DFT-LDA predicts that SnZrS2Te2 (space group P-6m2) has a volume of the conventional unit cell (6 atoms) of 144.7 Å³.
MACE-MPA-0 (machine-learned potential) predicts that Ge8 Pb1 Si3 (space group P3m1) has a volume of the conventional unit cell of 287.8 Å³ and a number of formula units Z of 1.
PET-OMat-S (machine-learned potential) predicts that Ag2AuGe (space group F-43m) has a volume of the conventional unit cell (Z = 4) of 290.6 Å³ and a volume per atom of 18.16 Å³.
r2SCAN meta-GGA predicts that AgAuCu2In8 (space group P422) has a volume of the conventional unit cell of 251.8 Å³ and a number of atoms in the cell of 12.
PBE+D3 gives omeiite (OsAs2) (space group Pnnm) a volume of the conventional unit cell (6 atoms) of 101.3 Å³.
r2SCAN meta-GGA predicts that MoRe3C2 (space group P-6m2) has a volume of the conventional unit cell of 70.08 Å³ and a number of atoms in the cell of 6.
DFT (PBE) predicts that Mn1 Se2 Zn1 (space group R3m) has a volume of the conventional unit cell (hexagonal axes) of 296.0 Å³ and a number of formula units Z of 3.
r2SCAN+U gives Mn1 Mo1 O8 Pa2 (space group I-4m2) a volume of the conventional unit cell (Z = 2) of 284.4 Å³.
DFT (PBE) predicts that Cd3 S1 Se2 (space group Imm2) has a volume of the conventional unit cell of 342.2 Å³ and a number of formula units Z of 2.
DFT (PBE) gives Ag1 Al2 Ti1 (space group P4/mmm) a volume of the conventional unit cell of 65.61 Å³, a number of atoms in the cell of 4 and a volume per atom of 16.40 Å³.
r2SCAN meta-GGA predicts that CsLiMgTe2 (space group I-4m2) has a volume of the conventional unit cell (Z = 2) of 340.9 Å³.
PET-OMat-S (machine-learned potential) gives Cd1 Pb2 Sn1 Te4 (space group R3m) a volume of the conventional unit cell (hexagonal axes) of 796.4 Å³ and a number of formula units Z of 3.